When trigonal AlIr2Sn2 (P-3m1) is calculated with r2SCAN, the ρλ along the c-axis is 34.05 10⁻¹⁶ Ω m².
When monoclinic Ca5Ag4 (P2_1/c) is calculated with r2SCAN, the worst-axis ρ_0λ is 25.1 ×10⁻¹⁶ Ω m².